Calculated properties

H4K2Mg in I4/mmm, aluminum dopant on a magnesium site (AlMg), assuming phase equilibrium with the bulk decomposition products by r²SCAN with HSE06 band edges → defect formation energy at mid-gap 0.13 eV
ClNdO in P4/nmm, fluorine dopant on an oxygen site (FO), at the defect's most favorable μ limit by r²SCAN with HSE06 band edges → defect formation energy at mid-gap -1.76 eV
Cu2In2S3Se in C2, magnesium dopant on an indium site (MgIn), at the defect's most favorable μ limit by r²SCAN with HSE06 band edges → defect formation energy at mid-gap 0.37 eV
Ca2O8Pt3 in R-3m, yttrium dopant on a calcium site (YCa), assuming phase equilibrium with the bulk decomposition products by r²SCAN with HSE06 band edges (remark: further charges may be stable) → defect formation energy at mid-gap 1.05 eV
B4Ga3NdO12 in R32, interstitial hydrogen atom (H_i), at the defect's most favorable μ limit by r²SCAN with HSE06 band edges → defect formation energy at mid-gap 1.28 eV
O8Pb2Ti3 in C2/m, nitrogen dopant on an oxygen site (NO), Wyckoff 4i, x = 0.09, y = 0, z = 0.4, growth conditions giving the defect its lowest formation energy by r²SCAN+rVV10 with HSE06 band edges (remark: further charges may be stable) → defect formation energy at mid-gap 1.86 eV
pyroxene CaGe2O6Zn, fluorine dopant on an oxygen site (FO), Wyckoff position 8f (0.14, 0.26, 0.66), at the chemical potential limit most favorable to the defect by r²SCAN with HSE06 band edges → defect formation energy at mid-gap 0.22 eV
CaF4Sr in R-3m, lithium dopant on a strontium site (LiSr), at the defect's most favorable μ limit by r²SCAN with HSE06 band edges (remark: further charges may be stable) → defect formation energy at mid-gap -0.77 eV
β-BeO, lithium dopant on a beryllium site (LiBe), at the defect's most favorable μ limit by r²SCAN with HSE06 band edges (remark: further charges may be stable) → defect formation energy at mid-gap -0.99 eV
AgGeInTe4 in I-4, magnesium dopant on an indium site (MgIn), at the defect's most favorable μ limit by r²SCAN+rVV10 with HSE06 band edges → defect formation energy at mid-gap 0.19 eV
B15BaK7O30Y2 in R32, strontium dopant on a potassium site (SrK), 9d (0.49, 0, 0), at the defect's most favourable chemical potentials by r²SCAN with HSE06 band edges (remark: further charges may be stable) → defect formation energy at mid-gap -0.98 eV
α-BaZn2As2 in Pnma, Li on Zn's site, site 4c at 0.1 0.25 0.05, in the growth that favours it most by r²SCAN with HSE06 band edges → defect formation energy at mid-gap -0.34 eV